Computed values

Q: What does DFT (r2SCAN) give for CuTa₉ (space group Cmmm, No. 65) (external pressure of 1.5 GPa)?
A: The density of states within about 0.2 eV of the Fermi energy is 1.183 states/eV per atom.

Task: estimate the AM05 result for Ag₄ScTi (space group P4/mmm, No. 123).
Answer: net spin moment 0.07 μB per atom